Calculated properties

compound, theory, interface spacing [Å]
NiAl(110) on MgO(001) (rock salt structure), r2SCAN+rVV10, 2.58